Calculated properties

| crystal | symmetry | theory | N(EF) [per eV per atom] |
|---|---|---|---|
| Zr4AgIn | Cmmm | r²SCAN | 0.96 |
| monoclinic Ca₇Mg₃ | C2/m, No. 12 | r²SCAN | 1.15 |
| tetragonal Ba₂LaRh | P4/nmm, No. 129 | r²SCAN | 0.64 |
| monoclinic Sc₃AsSe₂ | C2/m, No. 12 | r²SCAN | 0.49 |